MoNbSe [No. 129] | r²SCAN+D4 | crystallographic density D$_x$ 8.02 g/cm3 | E$_{compound}$ − E$_{competing}$ phases 162 meV atom⁻¹ | DOS at the Fermi level 0.64 per eV per atom
AgPO3 [P21/c] | r²SCAN+rVV10 | crystallographic density D$_x$ 4.83 g/cm3 | E$_{compound}$ − E$_{competing}$ phases 9 meV atom⁻¹ | E$_{coh}$ 4.78 eV per atom